Computed values

Q: What does r2SCAN+rVV10 give for C<sub>14</sub>H<sub>12</sub>Cl<sub>2</sub>Te<sub>2</sub> (C2/c)?
A: The VBM-referenced center of mass of the occupied Te 5p partial DOS is -1.84 eV, the per-atom electron population of the occupied Cl(3p) states is 5.2 and the VBM-referenced center of mass of the occupied Cl 3p partial DOS is -3.19 eV.

Task: estimate the HSE06 hybrid DFT result for BiZn2ScO6 (R3).
Answer: clamped-ion dielectric permittivity ε(∞) 4.54, optical index n 2.13, linear birefringence 0.040, normal-incidence reflectivity from ε<sub>∞</sub> 0.131 and optical polarizability 15.1 Å³ per formula unit

Q: What does r2SCAN meta-GGA give for InAg<sub>3</sub>Ca<sub>4</sub> (R-3m)?
A: The reflectance dip wavelength is 530 nm and the reflectivity at the dip wavelength is 38 %.

Task: estimate the r2SCAN meta-GGA result for GaCoMg (Imma).
Answer: density of electronic states at ε<sub>F</sub> 0.38 per eV per atom

Q: What does r2SCAN meta-GGA give for Mg2SiGeAs4 (I-4)?
A: The electron band mass is 0.53 m₀.

Q: What does r2SCAN meta-GGA give for KBe2B3O7 (C2/c) (at 300 K)?
A: The cubic anharmonicity of the forces at classical thermal amplitudes as a percentage of the harmonic term is 13.

Q: What does HSE06 hybrid DFT give for Pt<sub>5</sub>Ti<sub>3</sub> (P4/mmm)?
A: The enthalpy of formation is -1.07 eV atom⁻¹.

Q: What does r2SCAN meta-GGA give for Sc7N (P-3m1)?
A: The density is 3.19 g/cm³, the energy relative to the most stable decomposition products is 15 meV/atom, the cohesive energy of the solid is 4.66 eV atom⁻¹ and the Fermi-level density of states is 0.65 per eV per atom.

Task: estimate the r2SCAN meta-GGA result for NiCo<sub>2</sub>Sb<sub>6</sub> (P-31m).
Answer: volume-normalised absorption cross-section of a small spherical particle in water over 400–700 nm 9.2 μm²/μm³ and volume-normalised absorption cross-section of a small spherical particle in water over 700–1350 nm 3.1 μm²/μm³

Task: estimate the AMSET without the carriers' screening of phonons (r2SCAN's bands fitted to HSE06's, with spin-orbit coupling) result for VAuCu<sub>2</sub>Se<sub>4</sub> (P-42m) (temperature: 600, bands: hse06, carriers: holes, doping: 19).
Answer: p-type Seebeck coefficient S (10¹⁹ cm⁻³, 600 K, AMSET) 437 μV K⁻¹, peak thermoelectric power factor (PF) for holes calculated with AMSET at 600 K 36.3 μW/(cm K²), AMSET best-axis power factor S²σ at optimal hole doping at 600 K 52.2 μW/(cm K²), best-to-worst-axis S²σ ratio at 600 K from AMSET, at the hole concentration that maximises the best-axis S²σ 1.8 and maximum p-type thermoelectric figure of merit at 600 K (assumed κ<sub>L</sub>) 1.12

Task: estimate the r2SCAN meta-GGA result for Ca2NiPtN (P4/mmm).
Answer: stiffness matrix element C<sub>11</sub> 153 GPa, stiffness matrix element C<sub>12</sub> 39.6 GPa, stiffness matrix element C<sub>13</sub> 49.2 GPa, stiffness matrix element C<sub>33</sub> 294 GPa, stiffness matrix element C<sub>44</sub> 34.8 GPa and stiffness matrix element C<sub>66</sub> 47.2 GPa

Q: What does HSE06 hybrid DFT give for RaCaBr4 (P2/c)?
A: The calculated band gap is 5.49 eV.

Task: estimate the r2SCANh result for Li2Mn(CO3)2(O2) (P-1).
Answer: magnetic moment per atom 0.00 μ_B/atom

Task: estimate the r2SCAN meta-GGA result for BaAs<sub>2</sub>O<sub>6</sub> (P-31m).
Answer: basal-plane hole effective mass 4.4 m₀ and c-axis hole effective mass 4.4 m₀

Task: estimate the r2SCAN meta-GGA result for Pt2AlSi (P4mm).
Answer: principal EFG component V<sub>zz</sub> at the Al site -2.46 ×10²¹ V/m², η<sub>Q</sub>(Al) 0.00, magnitude of e²qQ/h at the Al site 8.71 MHz, highest NQR transition frequency for Al 2.61 MHz, principal EFG component V<sub>zz</sub> at the Si site -2.61 ×10²¹ V/m² and η<sub>Q</sub>(Si) 0.00

Q: What does r2SCAN meta-GGA give for Co<sub>2</sub>ScSiC (Cmcm)?
A: The stiffness matrix element C<sub>11</sub> is 290 GPa, the stiffness matrix element C<sub>12</sub> is 155 GPa, the stiffness matrix element C<sub>13</sub> is 121 GPa, the stiffness matrix element C<sub>22</sub> is 345 GPa, the stiffness matrix element C<sub>23</sub> is 102 GPa and the stiffness matrix element C<sub>33</sub> is 376 GPa.